First-principles data

zirconium pentatelluride (ZrTe₅) (Cmcm, no. 63) by PBE+D3(BJ) → unit cell volume (24 atoms) 770.3 Å³
SrMgOS (R3m) by MACE-MPA-0 (machine-learned potential) → volume of the conventional unit cell (hexagonal axes, Z = 3) 212.3 Å³, volume per atom 17.69 Å³
CaAu3SnGe (P-6m2) by rev-vdW-DF2 → conventional cell volume (6 atoms) 136.3 Å³
sodium protactinium oxide (NaPaO₃) (R-3, no. 148) by r²SCAN → unit-cell volume (hexagonal axes) 470.7 Å³, number of atoms in the cell 30
CaCsN₃O₆ (R3, no. 146) by PBEsol+D3(BJ) → cell volume (hexagonal axes, Z = 3) 483.4 Å³, volume per atom 14.65 Å³
Ga4SnSb2Te (Cm) by PBEsol → unit-cell volume 1401 Å³, number of atoms in the cell 48, volume per atom 29.19 Å³
V-Co compound VCo₃ (P6₃/mmc, no. 194) by r²SCAN → unit cell volume (Z = 6) 260.4 Å³, volume per atom 10.85 Å³
potassium tantalum selenide (K₄Ta₂Se₉) (P2/c, no. 13) by r²SCAN → volume of the conventional unit cell 1043 Å³, number of atoms in the cell 30
TiGe2 (P6222) by PET-MAD-S 1.6 (machine-learned potential) → conventional cell volume 142.3 Å³, number of atoms in the cell 9
rocksalt caesium hydride by LDA → unit-cell volume (8 atoms) 225.7 Å³
WSSe (P3m1, no. 156) by rev-vdW-DF2 → unit-cell volume 173.4 Å³, number of formula units Z 3
copper tantalum germanide (CuTaGe) (I4/mmm, no. 139) by PBEsol → volume of the unit cell 172.8 Å³, number of formula units Z 4, volume per atom 14.40 Å³